First-principles data

Within r2SCAN+U, Na2NiVF7 (space group Imma) is found to have a nearest neighbours (V–F) of 1.94 Å, a nearest neighbours (Ni–F) of 1.96 Å and a nearest neighbours (Na–F) of 2.21 Å.